* Cd₂Hg₂Mg₃ZnSe₈ [Cm]: PET-MAD-S 1.6 (machine-learned potential) unit cell volume 872.0 Å³, number of formula units Z 2, volume per atom 27.25 Å³
* ZrNbO4 [P-4m2]: RPBE unit cell volume (Z = 1) 68.81 Å³
* NbO2F [Cc]: r²SCAN+rVV10 unit cell volume 221.6 Å³, number of formula units Z 4
* BaNiLiGa [R3m]: PBEsol unit cell volume (hexagonal axes, 12 atoms) 261.1 Å³, volume per atom 21.76 Å³
* Ti₈Si₂C₃N [Cm]: r2SCAN unit cell volume (Z = 2) 350.9 Å³, volume per atom 12.53 Å³
* CuMg₆Ni₁₁O₁₈ [P1]: r²SCAN+U unit cell volume 662.4 Å³, number of atoms in the cell 72, volume per atom 9.200 Å³
* NbZr2 [P6/mmm]: HSE06 unit cell volume (Z = 1) 62.66 Å³
* PtSeO₄ [P4₂/m]: r2SCAN unit cell volume 178.1 Å³, number of atoms in the cell 12, volume per atom 14.84 Å³
* GeSeTe [I212121]: PET-OMat-S (machine-learned potential) unit cell volume 394.5 Å³, number of atoms in the cell 12
* CuGaSTe [Cc]: HSE06 unit cell volume (Z = 4) 365.6 Å³, volume per atom 22.85 Å³
* SrPb₂SnTe₄ [P4/mmm]: r²SCAN+rVV10 unit cell volume 275.8 Å³, number of atoms in the cell 8, volume per atom 34.47 Å³
* Ti11OsB24 [R-3m]: r2SCAN unit cell volume (hexagonal axes, Z = 3) 918.0 Å³
* FeSi [F-43m]: LDA (remark: doubtful) unit cell volume 126.7 Å³, number of formula units Z 4
* Sb₂Al₂PAs₃ [R3m]: LDA unit cell volume (hexagonal axes, 24 atoms) 619.7 Å³
* CrIrPt2 [P4/mmm]: r2SCAN unit cell volume 57.64 Å³, number of atoms in the cell 4
* DyCu₂Si₂ [I4/mmm]: SevenNet-l3i5 (machine-learned potential) unit cell volume 157.4 Å³, number of formula units Z 2
* SnCdSeTe [R3m]: PET-OMat-S (machine-learned potential) unit cell volume (hexagonal axes) 342.2 Å³, number of formula units Z 3, volume per atom 28.52 Å³
* La₃Cd₂ [I4/mmm]: r²SCAN+SOC unit cell volume (Z = 2) 315.1 Å³
* CrTaSe5 [P21/m]: r²SCAN+rVV10 unit cell volume 302.0 Å³, number of atoms in the cell 14
* C₈H₁₈As₂O₄ [C2/m]: r²SCAN+D4 unit cell volume 676.9 Å³, number of atoms in the cell 64
* La2O2Te [I4/mmm]: r2SCAN unit cell volume 224.0 Å³, number of atoms in the cell 10, volume per atom 22.40 Å³
* Zr₄N₂AsSb [P6̄m2]: HSE03 unit cell volume (Z = 1) 131.3 Å³
* Ge2BiSbSe5 [R3m]: r²SCAN+rVV10 unit cell volume (hexagonal axes) 704.5 Å³, number of atoms in the cell 27
* Ta₂NbCo₉ [P4/mmm]: LDA unit cell volume 135.6 Å³, number of formula units Z 1
* δ′-LiAl₃ [Pm3̄m]: HSE06+D3 unit cell volume 61.16 Å³, number of formula units Z 1
* C₄Cl₆ [C2/m]: vdW-DF3-opt1 unit cell volume 464.6 Å³, number of atoms in the cell 20
* TlSbTe₂ [R3̄m]: PET-OMat-S (machine-learned potential) unit cell volume (hexagonal axes, 12 atoms) 419.9 Å³
* AlSc4N5 [R-3m]: PET-OMat-S (machine-learned potential) unit cell volume (hexagonal axes) 327.4 Å³, number of formula units Z 3
* NiRu [P4/mmm]: CHGNet 0.3.0 (machine-learned potential) unit cell volume (2 atoms) 24.65 Å³
* Sc3Ag2In [P4/mmm]: r²SCAN-L unit cell volume (Z = 1) 125.1 Å³
* Cs₂ScBr₅ [P4/mmm]: HSE12s unit cell volume (8 atoms) 334.0 Å³
* RhAu₂Zn₃ [P4/mmm]: PBEsol unit cell volume 87.46 Å³, number of atoms in the cell 6